Simulation summary

AuV3O6 (Pm) by r2SCAN+U → E_form -2.03 eV/atom